Calculated properties

compound  symmetry  functional  real part of the dielectric constant at a wavelength of 633 nm  imaginary part of the dielectric function at 633 nm
Ba<sub>3</sub>Mg<sub>4</sub>Ag<sub>4</sub>  Immm, no. 71  r²SCAN  -9.8  11
Cr<sub>4</sub>AlSi  P4/mmm, no. 123  r²SCAN  15  22
Ca2Rh2AsP  Pmc21  r²SCAN  6.4  14
SrPdGe  P21/c  r²SCAN  -2.6  16
Zr6AgSb2  P-62m  r²SCAN  2.4  21
Ca<sub>3</sub>PtZn<sub>3</sub>  C2/m, no. 12  r²SCAN  -7.9  11
Ba2Rh2Ge  C2/c  r²SCAN  2.4  18
La<sub>2</sub>IrPdAs<sub>2</sub>O<sub>2</sub>  P-4m2, no. 115  r²SCAN  7.8  1.2
Ag<sub>2</sub>Au<sub>8</sub>Si  Imm2, no. 44  r²SCAN  -16  11
Sr<sub>4</sub>Zn<sub>3</sub>  R-3m, no. 166  r²SCAN  -6.1  7.5
La<sub>8</sub>RuZn<sub>2</sub>  C2/m, no. 12  r²SCAN  -9.3  23
AgZn2Al2  R-3m  r²SCAN  -40  26